compound  space group  theory  remark  maximum spin polarization of the current over all directions [%]  maximum altermagnetic splitting ΔE_max [eV]  mean altermagnetic spin-splitting energy ⟨ΔE⟩ [eV]
ScFeSi  Pnma, #62  r²SCAN  not an altermagnet, but too close in energy to one to be ranked  0.00  0.00  0.000